{"compound": "NaScS2", "space_group": "R-3m", "method": "DFT-PBEsol", "directionally averaged linear coefficient of thermal expansion (CTE) at 300 K [×10⁻⁶ K⁻¹]": 16.59, "Grüneisen parameter at 300 K": 1.428, "Cp(300 K) [J/(mol K)]": 93.24, "S_298.15 [J/(mol K)]": 110.36}